Computed values

crystal	space group	case	theory	median mean free path of heat-carrying phonons [nm]	median heat-carrier speed [km/s]	median relaxation time τ of the heat carriers [ps]
MgCo₂O₄	No. 227	absolute temperature 600 K	r²SCAN+U	63	4.5	14